At the r2SCAN level, tetragonal Ra<sub>2</sub>GeO<sub>4</sub>(001) surface [No. 139] (6.7 Å slab) shows a surface IP of 2.81 eV.
At the r2SCAN+rVV10 with HSE06 band edges level, a KF(100)/tetragonal HfO<sub>2</sub>(001) heterostructure shows a valence band lineup (KF measured from HfO<sub>2</sub>) of -0.175 eV and a conduction band lineup (KF measured from HfO<sub>2</sub>) of 1.92 eV.
According to r2SCAN+rVV10, the TaN(100)–single-layer MoS<sub>2</sub> interface has an interfacial separation d<sub>int</sub> of 2.668 angstrom, a WF of the contact of 3.139 eV and a shift of the vacuum level caused by the 2D overlayer of 1.419 eV.
According to r2SCAN+rVV10 with HSE06 band edges, a NaErS<sub>2</sub>(10-14)/InP(110) heterostructure (remark: 4f levels left out) has a valence band lineup (NaErS<sub>2</sub> measured from InP) of -1.22 eV and a conduction band lineup (NaErS<sub>2</sub> measured from InP) of 0.532 eV.
At the Boltzmann equation in r2SCAN+U level, tetragonal PtTi<sub>3</sub>O<sub>8</sub> [No. 113] (temperature: 300) shows a κ<sub>l</sub>,avg (300 K, phonon BTE, r2SCAN+U) of 6.92 W/m·K, a smallest eigenvalue of the κ<sub>lat</sub> tensor (r2SCAN+U, T = 300 K) of 3.60 W/m·K, a maximum-to-minimum directional phonon thermal conductivity ratio at 300 K from r²SCAN+U of 2.4, a mean fractional phonon linewidth ⟨Γ/ω⟩ at T = 300 K from r²SCAN+U of 3.2 % and a relative contribution of phonon coherences to the lattice thermal conductivity at 300 K (BTE, r2SCAN+U) of 12.74 %.
According to HSE06, a H–H defect pair (H<sub>i</sub>–H<sub>i</sub>) in zinc-blende gallium monoarsenide [No. 216] has a binding energy ((H<sub>i</sub>–H<sub>i</sub>)[0] formed from H<sub>i</sub>[−] + H<sub>i</sub>[+], energy released on pairing) of 2.25 eV.
According to r2SCAN, hexagonal Hf<sub>2</sub>ZrRuN<sub>4</sub> [No. 187] has a crystal density of 11.02 g/cm3, a mean nearest-neighbour (NN) spacing of 2.235 angstrom, a lattice parameter along the a axis of 3.135 angstrom, a unit-cell parameter c of 10.72 angstrom and an average distance from the Ru site to its 6 nearest neighbors of 2.243 angstrom.
At the r2SCAN+rVV10 level, monoclinic CaAgBiTe<sub>3</sub> [No. 11] shows a dE_g/dP of 50.1 meV/GPa, a computed band gap volume deformation potential of -1.89 eV, a computed a<sub>V</sub> (lowest direct gap) of -3.10 eV and a bulk modulus of 37.8 GPa.
At the r2SCAN level, Sc3GeN [Cmcm] shows a 400–700 nm absorption cross section per volume of a sphere in water in the small-particle limit of 16 μm²/μm³ and a 700–1350 nm absorption cross section per volume of a sphere in water in the small-particle limit of 8.6 μm²/μm³.
According to r2SCAN, hexagonal ScTc<sub>2</sub>Be<sub>9</sub> [No. 194] has a ρ × λ (worst axis) of 23.2 ×10⁻¹⁶ Ω m².
According to PBEsol+SOC, tetragonal Sr<sub>2</sub>Sn<sub>2</sub>AsP [No. 99] has a root mean square electron velocity on the Fermi surface of 0.79 ×10⁶ m/s, an electron–phonon coupling-weighted log-average phonon energy ħω_log of 8.8 meV, a root-mean-square phonon energy ħω_2 weighted by electron–phonon coupling of 12 meV, a product λ⟨ω²⟩ of electron-phonon coupling strength and mean-square phonon energy of 66 meV², a median phonon energy weighted by α²F(ω)/ω of 8.5 meV and a ħω_max of 41 meV.
At the HISS level, CoPSe [Pmn21] shows a V/N of 14.6 Å^3/atom.
According to r2SCAN, orthorhombic CoAl<sub>4</sub> [No. 65] has a computed VBM–CBM gap of 0.00 eV.
According to HSE06+SOC, holes in monoclinic Be<sub>2</sub>Si<sub>2</sub>AsP<sub>3</sub> [No. 5] has a maximum PF/τ at 300 K of 14 ×10¹⁰ W/(m K² s), a maximum PF/τ at 600 K of 45 ×10¹⁰ W/(m K² s) and a maximum PF/τ at 900 K of 81 ×10¹⁰ W/(m K² s).
At the r2SCAN level, Ti2GaN [P63/mmc] shows an intensity reflection coefficient at 450 nm of 53 %, an intensity reflection coefficient at 550 nm of 57 %, an intensity reflection coefficient at 633 nm of 51 % and an intensity reflection coefficient at 650 nm of 51 %.
According to r2SCAN+U, triclinic Cs<sub>2</sub>TlNiO<sub>3</sub> [No. 2] has a shear modulus G of 12 GPa and an elastic modulus of 32 GPa.